Al12CuPt (R-3) / EAM (force field) / unit cell volume (hexagonal axes) 666.7 Å³ / number of formula units Z 3 / volume per atom 15.87 Å³
Hf4AlC2Se (P-6m2) / r2SCAN / unit cell volume (8 atoms) 129.8 Å³
Ni2Si2W (I4/mmm) / SevenNet-l3i5 (machine-learned potential) / unit cell volume 126.1 Å³ / number of formula units Z 2
fluorite-type CoSi2 (Fm-3m) / PBEsol / unit cell volume 149.9 Å³ / number of atoms in the cell 12